First-principles data

crystal  space group  system  theory  remark  result
P4₂/mnm RuO₂(110) deposited on P6₃/mmc Sm(0001)  -  -  r2SCAN+rVV10  -  separation work 5.24 J/m^2; smallest cross-interface atomic separation 2.17 Å; Φ(RuO₂) − Φ(Sm) 2.12 eV
trigonal B₂Al₄Sb₅As  P3m1, trigonal  -  DFT-PBEsol  -  bulk modulus K 64 GPa
hexagonal WSeS  P6̄m2, hexagonal  p-type carriers  r2SCAN+SOC  The undoped crystal's own electrons and holes change the coefficient by 10 μV/K or more up to 10¹⁸ per cm³ at 600 K and up to 10¹⁹ at 900 K, and the second set's often at heavier doping and lower temperature too. Those values hang on the gap, and on giving electrons and holes the same relaxation time. r2SCAN usually makes a gap too narrow. HSE06 gives these bands a gap of 0.98 eV  peak thermoelectric power factor per relaxation time at 300 K 5.5 ×10¹⁰ W/(m K² s); peak thermoelectric power factor per relaxation time at 600 K 14 ×10¹⁰ W/(m K² s); peak thermoelectric power factor per relaxation time at 900 K 22 ×10¹⁰ W/(m K² s)
α-LaS2  P21/c  -  r2SCAN shifted to the HSE06 gap  -  refractive index extrapolated to infinite wavelength 2.72; electronic contribution to the dielectric constant 7.39; index of refraction at 589 nm 2.98; long-wavelength birefringence 0.276; birefringence at a wavelength of 589 nm 0.450; direct absorption onset at α = 1 μm⁻¹ 2.70 eV
orpiment (As₂S₃)  -  at T = 600 K  r2SCAN+rVV10  -  frequency ω at which the normalized cumulative κ_L of 100 nm grains reaches 50% 51 1/cm; frequency ω at which the normalized cumulative κ_L of 100 nm grains reaches 90% 106 1/cm
monoclinic CrBa₂O₄  P2₁/c, monoclinic  -  r2SCAN+U  -  300 K effective density of valence-band states N_V 3.6e+20 per cm³; valence-band separation E_v1 − E_v2 within the VBM spin channel 0.01 eV; absolute VBM↑–VBM↓ separation 0.07 eV
melt-quenched amorphous Ga₃₀In₁₀Te₆₀  -  -  r2SCAN+rVV10  a learned potential made the glass  isochoric specific heat capacity from harmonic phonons at 100 K 0.178 J g⁻¹ K⁻¹; isochoric specific heat capacity from harmonic phonons at 150 K 0.203 J g⁻¹ K⁻¹; isochoric specific heat capacity from harmonic phonons at 200 K 0.213 J g⁻¹ K⁻¹; isochoric specific heat capacity from harmonic phonons at 250 K 0.219 J g⁻¹ K⁻¹; isochoric specific heat capacity from harmonic phonons at 300 K 0.222 J g⁻¹ K⁻¹; isochoric specific heat capacity from harmonic phonons at 400 K 0.225 J g⁻¹ K⁻¹
cubic GaNiCoTi  F4̄3m, cubic  -  r2SCAN+SOC  -  orbital magnetic moment of titanium with spins along the a axis 0.009 μ_B; orbital magnetic moment of cobalt with spins along the a axis 0.039 μ_B; orbital magnetic moment of nickel with spins along the a axis 0.024 μ_B
orthorhombic MnCe₂N₃  Immm, orthorhombic  -  DFT-r2SCAN  -  σ_abs/V for a small spherical nanoparticle in water at λ = 400–700 nm 12 μm²/μm³; σ_abs/V for a small spherical nanoparticle in water at λ = 700–1350 nm 4.6 μm²/μm³
I4₁md NbAs(001) deposited on F4̄3m InP(110)  -  -  r2SCAN+rVV10  -  smallest cross-interface atomic separation 2.53 Å
cubic BiIrTi  F4̄3m, cubic  in the unit cell of TiCoBi  PBEsol+DMFT  -  maximum long-time d-shell magnetic moment in the paramagnetic phase 0.028 μ_B; largest instantaneous d-shell moment m_inst 1.564 μ_B
Bi2Mg4O9  P-3c1  (01-11) surface, ending in O over Mg and O, from the bulk band edges  DFT-r2SCAN  -  VBM depth below vacuum 6.54 eV
tetragonal Ti₃Si₂  P4/mbm, tetragonal  -  r2SCAN+DMFT at 600 K with a fixed double counting  -  relative DMFT spectral weight of the magnetic ions at the poorer gap edge (taken as 0 for no gap or a gap set by a wide band) 0.00 %
tetragonal Al₄Ru₅Hf  P4/mmm, tetragonal  -  DFT-r2SCAN  -  unscreened intraband plasma energy 5.79 eV; lowest bare plasma energy over all polarisations 4.37 eV; first (lowest) plasmon energy 22.78 eV; solar absorptivity of the opaque material 41 %; visible transmittance T_vis at a film thickness of 10 nm 40 %; width of the hyperbolic frequency range 0.00 eV
rhombohedral In₂Hf₅C₃  R3̄m, rhombohedral  -  DFT-r2SCAN  -  mean interband ε″ (800–2500 nm) 22
rhombohedral V₂Ca₂BaO₈  R3̄, rhombohedral  -  DFT-r2SCAN  -  single-axis rms displacement u_rms (Ba, 298 K) 0.098 Å; single-axis rms displacement u_rms (Ca, 298 K) 0.095 Å; single-axis rms displacement u_rms (V, 298 K) 0.075 Å; single-axis rms displacement u_rms (O, 298 K) 0.101 Å
orthorhombic UTlLiTe₃  Cmcm, orthorhombic  -  r2SCAN+rVV10  -  total magnetic moment per atom 0.00 μB/atom
tetragonal AlPd₆FeB  P4, tetragonal  -  DFT-r2SCAN  -  volume per atom 14.0 Å^3/atom
Fm-3m ZrO2(110) on Pnma MoO3(100)  -  -  r2SCAN+rVV10 with HSE06 band edges  -  VBO (ZrO₂ − MoO₃) 2.16 eV; CBO (ZrO₂ − MoO₃) 3.95 eV
monoclinic SnCdPb₄S₆  P2/m, monoclinic  -  PET-OMat-S (machine-learned potential)  -  volume per atom 25.7 Å^3/atom
tetragonal ZnCuAgGeSe₄  I4̄, tetragonal  -  DFT-HSE06  -  ΔH_f -0.47 eV/atom
InGaSTe  P-3m1  sheet, 3 layers  HSE06+D3  -  cleavage energy 0.21 J/m^2
cubic RuBa₂H₆  Fm3̄m, cubic  -  DFT-r2SCAN  -  lowest Γ-point phonon frequency excluding acoustic modes (imaginary reported as negative) 100.3 1/cm; ε_∞ (isotropic average) 4.147; isotropically averaged refractive index n(λ → ∞) 2.037; n_e − n_o 0.000
Ba3BP3O12  Ibca  -  DFT-r2SCAN  -  ⟨q_Bader⟩(Ba) 1.70 e; ⟨q_Bader⟩(B) 2.46 e; ⟨q_Bader⟩(P) 3.86 e; ⟨q_Bader⟩(O) -1.60 e
tetragonal Co₆TaZrSc₄  I4/mmm, tetragonal  -  MACE-MPA-0 (machine-learned potential)  -  volume per atom 15.3 Å^3/atom
ZrS  P4/nmm  at 600 K  DFT-r2SCAN  metallic, and in good metals electrons carry most of the heat; the lattice part leaves out scattering by electrons, so may be too high  a-axis lattice thermal conductivity 3.2 W m⁻¹ K⁻¹; phonon thermal conductivity along b 3.2 W m⁻¹ K⁻¹; lattice thermal conductivity along [001] 0.83 W m⁻¹ K⁻¹
hexagonal Sn₆SiO₈  P6₃mc, hexagonal  -  DFT-HSE06  -  calculated E_g 2.43 eV
rhombohedral Zn₁₆CoY₂  R3m, rhombohedral  -  DFT-r2SCAN  -  partial DOS of Y 4d states at E_F per eV and Y atom 0.86; partial DOS of Co 3d states at E_F per eV and Co atom 1.21; partial DOS of Zn 3d states at E_F per eV and Zn atom 0.008
rhombohedral YLa₃S₆  R3̄, rhombohedral  -  r2SCAN+rVV10  -  elastic constant C15 3.3 GPa
Ba2SnTe5  Pnma  -  r2SCAN+rVV10  -  nearest-neighbour bond length d(Sn–Te) 2.75 Å; shortest Te–Te distance 2.82 Å; nearest-neighbour bond length d(Ba–Te) 3.59 Å
wurtzite GaN  P6₃mc, hexagonal  lithium–arsenic defect pair (Li_{Ga}–As_{N})  DFT-HSE06  As_N–Li_Ga(+4) can rearrange into a lower defect; As_N–Li_Ga(+4) may not be converged; As_N–Li_Ga can rearrange into a lower defect; a lower state of As_N–Li_Ga(+4) may be missing  association energy (p-type limit, E_F = E_v, positive = bound) 4.20 eV
rhombohedral LuCsSe₂  R3̄m, rhombohedral  at T = 600 K  r2SCAN+rVV10  -  third-order force as a percentage of the second-order force for classical thermal displacements 29; percentage share of four-phonon interactions in the scattering of heat-conducting phonons 19; off-diagonal contribution to lattice thermal conductivity in percent 6